Computed values

| compound | symmetry | theory | unit cell volume (5 atoms) [Å³] | volume per atom [Å³] |
|---|---|---|---|---|
| SmPd3B | Pm-3m | DFT-PBEsol | 79.44 | 15.89 |